DFT results

* RuCuAl (space group F-43m): PET-OMAD-S (machine-learned potential) V/N 15 A^3/atom